With r²SCAN+rVV10, we obtain for tetragonal Ga2AsP(100) [zincblende (110)] with a cubic MgAl2O4(100) overlayer, lattice match 3 a shortest interatomic distance across the interface of 1.89 Å.
Calculations on GeAsTe3 (space group P21/m) with r²SCAN+rVV10 yield a r.m.s. amplitude of vibration of tellurium parallel to the a axis at 298 K of 0.121 Å, a b-axis RMS displacement of Te at 298 K of 0.111 Å and an rms thermal displacement of Te atoms parallel to c at 298 K of 0.115 Å.
With r²SCAN with HSE06 band edges, we obtain for F on the O site (F(O)) in MgZn3O4 (space group Cm) (2a site, fractional coordinates 0.56, 0, 0.22, growth limit where the defect forms most readily) an E_form (E_F at midgap) of -0.23 eV.
Calculations on Fr2SrCdAt6(10-10) surface (space group P-3m1) with r²SCAN+rVV10 yield an E_surf of 0.14 J/m^2.
Calculations on Ba3Nb2O2(PO4)4 (space group P-1) with r2SCAN yield a mean phonon frequency ⟨ω⟩ for Ba atoms of 87 cm-1, a mean phonon frequency ⟨ω⟩ for Nb atoms of 261 cm-1, a mean phonon frequency ⟨ω⟩ for P atoms of 641 cm-1 and a mean phonon frequency ⟨ω⟩ for O atoms of 486 cm-1.
With r2SCAN, we obtain for RbEu(SO4)2 (space group C2/c) (at T = 300 K) a frequency at 50% cumulative lattice thermal conductivity of 42 cm-1 and a frequency at 90% cumulative lattice thermal conductivity of 154 cm-1.
With r²SCAN+rVV10, we obtain for BaSrMnS3 (space group Pnma) an effective mass of electrons of 0.70 m_e.
Calculations on Co5FeS8 (space group F-43m) with r2SCAN yield an average Bader volume per Co atom of 9.8 Å³, an average Bader volume per Fe atom of 12.7 Å³ and an average Bader volume per S atom of 18.9 Å³.
Calculations on Y4RhIr2 (space group R-3m) with r2SCAN (remark: metallic, and in good metals electrons carry most of the heat) yield a K/G of 2.56, a longitudinal sound velocity of 4.22 km s⁻¹, a v_t of 2.14 km s⁻¹, a Debye sound velocity v_D of 2.40 km s⁻¹, a Debye temperature T_D of 253 K and a κ_min of 0.60 W m-1 K-1.
With HSE06, we obtain for Mn3AsN (space group I4/mcm) a computed band gap of 0.11 eV.
Calculations on Hf on the Zr site (Hf(Zr)) in YZr2Zn9 (space group C2/m) (1 of 6 replaced) with BLYP yield an electronic DOS in a window of about ±0.4 eV centered on the Fermi energy of 0.675 states/eV per atom.
With r2SCAN, we obtain for LiCu2Ge (space group Fm-3m) an ε_2 at 3 eV excluding the intraband (Drude) term of 16 and an ε_2 at 5 eV excluding the intraband (Drude) term of 6.3.